Computed values

LiCo2Si in Fm-3m by SCAN => density of states N(E) averaged over approximately EF ± 0.2 eV 0.343 states/eV per atom, ⟨vF⟩ 6.031 10⁵ m/s